Simulation summary

At the r2SCAN+rVV10 with HSE06 band edges level, Fd-3m MgAl2O4(110) on F-43m GaAs(110) shows a valence band step from GaAs to MgAl2O4 of -4.05 eV and a conduction band step from GaAs to MgAl2O4 of 1.91 eV.

According to HSE06+BSE, beta-Y2Si2O7 has a lowest direct exciton binding energy of 0.677 eV and a 589 nm refractive index with excitonic contributions included of 1.821. In experiments on Y2Si2O7 (phase not stated), the refractive index is 1.731 (at 589 nm, least principal value).

According to r2SCAN+rVV10, Cs2ScInF6 (Fm-3m) has a theoretical E_gap of 4.23 eV.

At the HSE06 + SOC level, holes in Ba(SCN)Cl (P2_1/m) shows a maximum power factor per unit relaxation time (PF/τ) at 300 K of 12 ×10¹⁰ W/(m K² s), a maximum power factor per unit relaxation time (PF/τ) at 600 K of 27 ×10¹⁰ W/(m K² s) and a maximum power factor per unit relaxation time (PF/τ) at 900 K of 32 ×10¹⁰ W/(m K² s).

According to DFT (r2SCAN), calcium scandium ruthenium oxide (CaScRuO6) (P-31c) has a phonon free energy Fph(50 K) of 65 meV per atom, a phonon free energy Fph(100 K) of 63 meV per atom, a phonon free energy Fph(200 K) of 54 meV per atom, a phonon free energy Fph(298 K) of 37 meV per atom, a phonon free energy Fph(600 K) of -50 meV per atom and a phonon free energy Fph(1000 K) of -222 meV per atom.

At the r2SCAN+U level, cesium silver plutonium bromide (CsAg2PuBr6) (P-1) shows a ΔEf of -1.39 eV atom⁻¹.

At the r2SCAN+rVV10 level, TlAgTeO3 (Iba2) shows an energy above the ground-state hull of 50 meV per atom, a cohesive energy of the solid of 3.61 eV atom⁻¹, a calculated density of 7.78 g/cc and a formation energy with SOC of -0.808 eV atom⁻¹.

At the DFT (r2SCAN) level, nickel zirconium silicide (Ni2ZrSi) (P6_3/mmc) shows a Ni local moment of 0.11 μB.